| crystal | symmetry | functional | remark | net moment per formula unit [μB] |
|---|---|---|---|---|
| Cu₆GeO₈ | R3̄m | r2SCAN+U | - | 0.00 |
| DyNi₂P₂ | I4/mmm | OFR2 | other calculations of this phase find no net moment | 4.55 |
| CdTa₂₇WSi₈N₄₀ | R3m | r2SCAN | - | 0.00 |
| EuBi₂O₄I | P4/mmm | r2SCAN | - | 0.00 |